First-principles data

r2SCAN meta-GGA run on orthorhombic Zr2CoNi3Si4 (C222, orthorhombic) (remark: another spin order may be lower) finished: total spin moment per formula unit = 1.43 μB
r2SCAN+U run on trigonal SrMoSbO6 (P-31c, trigonal) finished: total spin moment per formula unit = 0.00 μB
r2SCAN+U run on BaLa15Ni8O32 (P1) finished: total spin moment per formula unit = 3.00 μB
DFT (PBEsol) run on YZr4N6 (Cmcm) finished: total spin moment per formula unit = 0.00 μB